Calculated properties

When c-BAs (+2.4% biaxial strain parallel to (001), zero out-of-plane strain) is calculated with PBE+D3, the hole mass (harmonic mean over directions) is 0.219 m_e, the energy relative to the unstrained cell is 15.62 meV/atom and the mean in-plane stress, positive in tension is 7.250 GPa.